First-principles data

MnNi6Al5 (Cmmm) / DFT-r2SCAN / worst-axis resistivity scaling figure of merit ρ_0 × λ: 17.8 ×10⁻¹⁶ Ω m²
Hf3NbV8 (R3m) / DFT-r2SCAN / worst-axis resistivity scaling figure of merit ρ_0 × λ: 18.7 ×10⁻¹⁶ Ω m² / transport spin polarization: 36 %